Calculated properties

* La3Y2Ag3 [Immm]: DFT (r2SCAN) B0 49 GPa